DFT results

barium zinc chloride BaZnCl4 in Pbcn
functional: r2SCAN+rVV10
volume of the unit cell (24 atoms): 669.6 Å³

L10 FePt in P4/mmm
functional: optB88-vdW
volume of the unit cell: 28.00 Å³
number of formula units Z: 1

nickel beryllium phosphide Ni4Be3P in Im-3m
functional: r²SCAN
volume of the unit cell (Z = 2): 146.9 Å³

scandium gallium aluminum oxide ScGa2AlO6 in R3
functional: PBEsol
volume of the unit cell (hexagonal axes): 297.4 Å³
number of atoms in the cell: 30

Cd4S2TeSe in I-4
functional: PET-OMat-S+D3(BJ) (machine-learned potential)
volume of the unit cell: 451.6 Å³
number of formula units Z: 2
volume per atom: 28.22 Å³

Ti2CN in R-3m
functional: rSCAN
volume of the unit cell (hexagonal axes): 235.3 Å³
number of atoms in the cell: 24
volume per atom: 9.803 Å³

Mg-Zr-Au-Ag compound MgZrAuAg in F-43m
functional: r²SCAN
volume of the unit cell (Z = 4): 299.6 Å³

tantalum niobium oxide TaNbO5 in Pmc21
functional: r²SCAN
volume of the unit cell (14 atoms): 241.3 Å³

Ba2SbSiAs in P21/m
functional: r²SCAN
volume of the unit cell: 353.5 Å³
number of formula units Z: 2

TiTaCo2Si2 in Pmn21
functional: PBEsol
volume of the unit cell (Z = 2): 153.4 Å³
volume per atom: 12.79 Å³

magnesium tin selenide Mg3SnSe4 in P4/mmm
functional: r²SCAN
volume of the unit cell (Z = 1): 180.3 Å³

In6PAs5 in Pm
functional: PBE+D4
volume of the unit cell (12 atoms): 339.8 Å³

Hf2ZrTiO8 in P-4m2
functional: PET-MAD-S 1.6 (machine-learned potential)
volume of the unit cell: 130.5 Å³
number of formula units Z: 1

cesium copper hafnium sulfide CsCuHfS3 in Cmcm
functional: r²SCAN
volume of the unit cell: 571.4 Å³
number of formula units Z: 4
volume per atom: 23.81 Å³

AgInTe2 (silver indium telluride) in P3m1
functional: MACE-MPA-0 (machine-learned potential)
volume of the unit cell: 140.8 Å³
number of atoms in the cell: 4

manganese fluoride Mn3F8 in P2
functional: r2SCAN+U+rVV10
volume of the unit cell: 141.1 Å³
number of formula units Z: 1